{"compound": "junction between AlN and AlGaN (Al content 6.25%) on a (0001) AlN substrate", "method": "HSE06 with spin–orbit coupling", "remark": "this method failed a lab check: barrier for holes", "band offset VBM(AlN) − VBM(Al₀.₀₆₂₅Ga₀.₉₃₇₅N) [eV]": -0.837}
{"compound": "junction between PbHf₀.₇₅Sn₀.₂₅O₃ and LaSc₀.₅Lu₀.₅O₃ on a (001) PbHf₀.₇₅Sn₀.₂₅O₃ substrate", "method": "a dielectric-dependent hybrid with spin–orbit coupling", "band offset VBM(PbHf₀.₇₅Sn₀.₂₅O₃) − VBM(LaSc₀.₅Lu₀.₅O₃) [eV]": 0.518, "calculated band gap Eg of PbHf₀.₇₅Sn₀.₂₅O₃ [eV]": 3.569, "calculated band gap Eg of LaSc₀.₅Lu₀.₅O₃ [eV]": 6.324}